Simulation summary

Calculations on Sr2Au3P (Fmmm, No. 69) with r2SCAN meta-GGA yield a C11 of 74.8 GPa, a C12 of 33.3 GPa, a C13 of 37.8 GPa, a C22 of 125 GPa, a C23 of 78.1 GPa and a C33 of 114 GPa.

With r2SCAN meta-GGA, we obtain for filled skutterudite EuRu4Sb12 a C11 of 194 GPa, a C12 of 54.9 GPa and a C44 of 41.2 GPa.

Calculations on Hf3ZrN2 (P-3m1) with r2SCAN meta-GGA yield a C11 of 362 GPa, a C12 of 74.4 GPa, a C13 of 96.6 GPa, a C33 of 355 GPa, a C44 of 72.2 GPa and a C14 of -37.4 GPa.

With r2SCAN meta-GGA, we obtain for Y8BSe4S3 (R-3m, No. 166) a C11 of 157 GPa, a C12 of 41.7 GPa, a C13 of 57.8 GPa, a C33 of 143 GPa, a C44 of 69.3 GPa and a C14 of -21.2 GPa.

With r2SCAN+U, we obtain for CrTi3Sb2(PO4)6 (P1, No. 1) a C24 of 1.8 GPa, a C25 of -0.6 GPa, a C26 of -2.1 GPa, a C34 of 2.1 GPa, a C35 of 3.6 GPa and a C36 of -1.7 GPa.

Calculations on Sc6NiIr5 (Cmmm, No. 65) with r2SCAN meta-GGA yield a C11 of 273 GPa, a C12 of 106 GPa, a C13 of 125 GPa, a C22 of 271 GPa, a C23 of 123 GPa and a C33 of 254 GPa.

Calculations on ZrTaFe (Imma, No. 74) with r2SCAN meta-GGA yield a C11 of 256 GPa, a C12 of 96.6 GPa, a C13 of 96.0 GPa, a C22 of 263 GPa, a C23 of 124 GPa and a C33 of 195 GPa.

With r2SCAN meta-GGA, we obtain for Ca3Rh2Zn4 (C2/m, No. 12) a C46 of 5.2 GPa.

Calculations on BaI2·2H2O (C2/c, No. 15) with r2SCAN meta-GGA yield a C11 of 40.9 GPa, a C12 of 19.3 GPa, a C13 of 14.4 GPa, a C22 of 34.6 GPa, a C23 of 15.8 GPa and a C33 of 39.9 GPa.

With r2SCAN meta-GGA, we obtain for Ta3VMn2 (P4/mmm) a C11 of 403 GPa, a C12 of 136 GPa, a C13 of 121 GPa, a C33 of 357 GPa, a C44 of 93.8 GPa and a C66 of 87.0 GPa.

Calculations on Sc3Ir2Pd (P4/mmm, No. 123) with r2SCAN meta-GGA yield a C11 of 258 GPa, a C12 of 85.2 GPa, a C13 of 125 GPa, a C33 of 209 GPa, a C44 of 69.4 GPa and a C66 of 62.3 GPa.

Calculations on Zr2ON2 (P1) with r2SCAN meta-GGA yield a C11 of 356 GPa, a C12 of 145 GPa, a C13 of 143 GPa, a C22 of 346 GPa, a C23 of 142 GPa and a C33 of 344 GPa.

Calculations on Ta3Br7 (Cmce, No. 64) with r2SCAN+rVV10 yield a C11 of 70.7 GPa, a C12 of 10.3 GPa, a C13 of 19.5 GPa, a C22 of 24.8 GPa, a C23 of 9.2 GPa and a C33 of 41.0 GPa.

With r2SCAN meta-GGA, we obtain for SrRhCuSb2 (P4/nmm, No. 129) a C11 of 120 GPa, a C12 of 55.8 GPa, a C13 of 65.8 GPa, a C33 of 126 GPa and a C66 of 27.9 GPa.

Calculations on MgSnP2O7 (P-1, No. 2) with r2SCAN meta-GGA yield a C11 of 141 GPa, a C12 of 15.5 GPa, a C13 of 22.7 GPa, a C22 of 106 GPa, a C23 of 38.4 GPa and a C33 of 177 GPa.

Calculations on C3H9Al3NO14P3 (Cc, No. 9) with r2SCAN+rVV10 yield a C44 of 32.0 GPa, a C55 of 30.2 GPa, a C66 of 25.7 GPa, a C15 of -2.3 GPa, a C25 of -5.0 GPa and a C35 of -3.9 GPa.

Calculations on SrAg3In (Cm, No. 8) with r2SCAN meta-GGA yield a C11 of 46.3 GPa, a C12 of 46.2 GPa, a C13 of 54.7 GPa, a C22 of 79.6 GPa, a C23 of 35.3 GPa and a C33 of 101 GPa.

With r2SCAN meta-GGA, we obtain for Tm3Os (Pnma, No. 62) a C11 of 118 GPa, a C12 of 57.0 GPa, a C13 of 62.5 GPa, a C22 of 121 GPa, a C23 of 45.7 GPa and a C33 of 109 GPa.

Calculations on La8Sb3As3 (C2, No. 5) with r2SCAN+rVV10 yield a C11 of 101 GPa, a C12 of 35.7 GPa, a C13 of 47.2 GPa, a C22 of 112 GPa, a C23 of 33.9 GPa and a C33 of 95.2 GPa.

Calculations on LaAcO2(O2) (Cm, No. 8) with r2SCAN meta-GGA yield a C44 of 48.4 GPa, a C55 of 65.1 GPa, a C66 of 52.7 GPa, a C15 of 4.9 GPa, a C25 of 3.0 GPa and a C35 of 22.1 GPa.

Calculations on La6Bi3SbTe2 (C2/m, No. 12) with r2SCAN+rVV10 yield a C46 of -9.9 GPa.

With r2SCAN meta-GGA, we obtain for Ca2Au2SbAs (P3m1, No. 156) a C11 of 143 GPa, a C12 of 80.9 GPa, a C13 of 23.2 GPa, a C33 of 61.2 GPa, a C44 of 24.2 GPa and a C14 of 1.5 GPa.

With r2SCAN meta-GGA, we obtain for Ti3NiIr2ZnAl2 (Amm2, No. 38) a C11 of 272 GPa, a C12 of 121 GPa, a C13 of 118 GPa, a C22 of 290 GPa, a C23 of 149 GPa and a C33 of 296 GPa.

Calculations on TlFeTeO6 (P-31c) with r2SCAN+U yield a C11 of 272 GPa, a C12 of 136 GPa, a C13 of 95.3 GPa, a C33 of 175 GPa, a C44 of 48.3 GPa and a C15 of 2.7 GPa.

With r2SCAN+U, we obtain for SrFe(AsO4)2 (C2/m, No. 12) a C11 of 99.5 GPa, a C12 of 40.6 GPa, a C13 of 26.3 GPa, a C22 of 198 GPa, a C23 of 54.0 GPa and a C33 of 109 GPa.

Calculations on C14H12B2O4 (P21/c, No. 14) with r2SCAN+rVV10 yield a C11 of 13.9 GPa, a C12 of 10.4 GPa, a C13 of 4.1 GPa, a C22 of 33.0 GPa, a C23 of 2.0 GPa and a C33 of 235 GPa.

With r2SCAN meta-GGA, we obtain for Y3GaC (Imma, No. 74) a C44 of 53.4 GPa, a C55 of 59.1 GPa and a C66 of 58.9 GPa.

Calculations on Ca6Ag5Sb (Immm, No. 71) with r2SCAN meta-GGA yield a C44 of 21.2 GPa, a C55 of 19.4 GPa and a C66 of 25.4 GPa.

With r2SCAN meta-GGA, we obtain for Ba4O3F2 (C2/m, No. 12) a C11 of 81.8 GPa, a C12 of 33.4 GPa, a C13 of 42.4 GPa, a C22 of 94.1 GPa, a C23 of 33.6 GPa and a C33 of 82.7 GPa.

With r2SCAN meta-GGA, we obtain for Ti2WSi2 (P4/mbm) a C11 of 374 GPa, a C12 of 155 GPa, a C13 of 113 GPa, a C33 of 258 GPa, a C44 of 145 GPa and a C66 of 137 GPa.

Calculations on AgCrZrS4 (Cm) with r2SCAN meta-GGA yield a C44 of 39.1 GPa, a C55 of 29.5 GPa, a C66 of 10.8 GPa, a C15 of 5.5 GPa, a C25 of 2.7 GPa and a C35 of -15.6 GPa.

Calculations on C12H20N10O6Zn (P-1, No. 2) with r2SCAN+rVV10 yield a C11 of 21.6 GPa, a C12 of 19.0 GPa, a C13 of 18.9 GPa, a C22 of 62.3 GPa, a C23 of 39.2 GPa and a C33 of 68.0 GPa.